DFT results

We ran DFT-r2SCAN on orthorhombic lanthanum yttrium gold silicide (LaYAuSi3) (Fmmm) and found that its reflectance at 450 nm is 44 %, its reflectance at 550 nm is 49 %, its reflectance at 633 nm is 50 % and its reflectance at 650 nm is 50 %.

We ran DFT-r2SCAN on tetragonal intermetallic TiVMoRh (P4mm) and found that its reflectance at 450 nm is 56 %, its reflectance at 550 nm is 64 %, its reflectance at 633 nm is 68 % and its reflectance at 650 nm is 69 %.

When orthorhombic Sb2 Sn1 Te4 (Cmcm) is calculated with r2SCAN+rVV10, the reflectance at 450 nm is 68 %, the reflectance at 550 nm is 67 %, the reflectance at 633 nm is 67 % and the reflectance at 650 nm is 67 %.

We ran DFT-r2SCAN on tetragonal intermetallic Y2HfIr4Ga3 (P-4m2) and found that its reflectance at 450 nm is 52 %, its reflectance at 550 nm is 46 %, its reflectance at 633 nm is 49 % and its reflectance at 650 nm is 50 %.

When rhombohedral yttrium bismuth antimonide (Y2BiSb) (R-3m) is calculated with r2SCAN+rVV10, the reflectance at 450 nm is 39 %, the reflectance at 550 nm is 40 %, the reflectance at 633 nm is 40 % and the reflectance at 650 nm is 40 %.

We ran DFT-r2SCAN on Co5SiB2 (I4/mcm) and found that its reflectance at 450 nm is 50 %, its reflectance at 550 nm is 53 %, its reflectance at 633 nm is 54 % and its reflectance at 650 nm is 55 %.

We ran DFT-r2SCAN on hexagonal intermetallic Hf5Sn4 (P6_3/mcm) and found that its reflectance at 450 nm is 46 %, its reflectance at 550 nm is 49 %, its reflectance at 633 nm is 52 % and its reflectance at 650 nm is 52 %.

We ran DFT-r2SCAN on cubic intermetallic Y4RuCd (F-43m) and found that its reflectance at 450 nm is 59 %, its reflectance at 550 nm is 58 %, its reflectance at 633 nm is 51 % and its reflectance at 650 nm is 50 %.

We ran DFT-r2SCAN on tetragonal cerium dicarbide (I4/mmm) and found that its reflectance at 450 nm is 51 %, its reflectance at 550 nm is 46 %, its reflectance at 633 nm is 60 % and its reflectance at 650 nm is 61 %.

We ran DFT-r2SCAN on tetragonal intermetallic MnCoAl2 (I4/mmm) and found that its reflectance at 450 nm is 52 %, its reflectance at 550 nm is 52 %, its reflectance at 633 nm is 56 % and its reflectance at 650 nm is 56 %.

We ran DFT-r2SCAN on tetragonal calcium rhodium boride (CaRh2B2) (I4/mmm) and found that its reflectance at 450 nm is 32 %, its reflectance at 550 nm is 41 %, its reflectance at 633 nm is 39 % and its reflectance at 650 nm is 38 %.

When monoclinic intermetallic IrPd2Bi4 (C2/m) is calculated with DFT-r2SCAN, the reflectance at 450 nm is 56 %, the reflectance at 550 nm is 61 %, the reflectance at 633 nm is 64 % and the reflectance at 650 nm is 64 %.

When monoclinic intermetallic Ca4IrGa (C2/c) is calculated with DFT-r2SCAN, the reflectance at 450 nm is 46 %, the reflectance at 550 nm is 55 %, the reflectance at 633 nm is 59 % and the reflectance at 650 nm is 60 %.

We ran DFT-r2SCAN on tetragonal lanthanum gold aluminum silicide (LaAu4Al8Si) (I4/mmm) and found that its reflectance at 450 nm is 47 %, its reflectance at 550 nm is 46 %, its reflectance at 633 nm is 44 % and its reflectance at 650 nm is 44 %.

We ran DFT-r2SCAN on rhombohedral hafnium titanium carbide (HfTi2C) (R-3m) and found that its reflectance at 450 nm is 45 %, its reflectance at 550 nm is 39 %, its reflectance at 633 nm is 41 % and its reflectance at 650 nm is 40 %.

When tetragonal intermetallic Ba2SnBi4 (I4/mmm) is calculated with r2SCAN+rVV10, the reflectance at 450 nm is 58 %, the reflectance at 550 nm is 72 %, the reflectance at 633 nm is 74 % and the reflectance at 650 nm is 74 %.

When tetragonal intermetallic YAg6Ga2 (P4/mmm) is calculated with DFT-r2SCAN, the reflectance at 450 nm is 53 %, the reflectance at 550 nm is 71 %, the reflectance at 633 nm is 74 % and the reflectance at 650 nm is 75 %.

We ran DFT-r2SCAN on tetragonal intermetallic Nb2WFe (P4/mmm) and found that its reflectance at 450 nm is 59 %, its reflectance at 550 nm is 60 %, its reflectance at 633 nm is 58 % and its reflectance at 650 nm is 57 %.

We ran DFT-r2SCAN on tetragonal intermetallic Ru2CrAl (P4/mmm) and found that its reflectance at 450 nm is 57 %, its reflectance at 550 nm is 63 %, its reflectance at 633 nm is 64 % and its reflectance at 650 nm is 63 %.

We ran DFT-r2SCAN on hexagonal yttrium palladium gold boride (YPd3AuB) (P6/mmm) and found that its reflectance at 450 nm is 50 %, its reflectance at 550 nm is 56 %, its reflectance at 633 nm is 62 % and its reflectance at 650 nm is 63 %.

We ran DFT-r2SCAN on rhombohedral copper gallium phosphide (Cu4GaP10) (R3m) and found that its reflectance at 450 nm is 41 %, its reflectance at 550 nm is 40 %, its reflectance at 633 nm is 39 % and its reflectance at 650 nm is 38 %.

When monoclinic platinum tin antimonide (PtSnSb) (P2_1/c) is calculated with DFT-r2SCAN, the reflectance at 450 nm is 57 %, the reflectance at 550 nm is 52 %, the reflectance at 633 nm is 49 % and the reflectance at 650 nm is 49 %.

We ran DFT-r2SCAN on orthorhombic intermetallic La2AgAl5 (Cmcm) and found that its reflectance at 450 nm is 60 %, its reflectance at 550 nm is 60 %, its reflectance at 633 nm is 62 % and its reflectance at 650 nm is 62 %.

We ran DFT-r2SCAN on monoclinic barium indium germanide (Ba2InGe3) (Cm) and found that its reflectance at 450 nm is 43 %, its reflectance at 550 nm is 42 %, its reflectance at 633 nm is 41 % and its reflectance at 650 nm is 41 %.